DFT results

CrTaSe4 [No. 10] by r2SCAN+rVV10 → chromium 3d occupation number per atom 4.8, DOS-weighted average of E − EF over occupied Cr 3d states -2.32 eV, tantalum 5d occupation number per atom 3.6, selenium 4p occupation number per atom 4.4, DOS-weighted average of E − EF over occupied Se 4p states -3.07 eV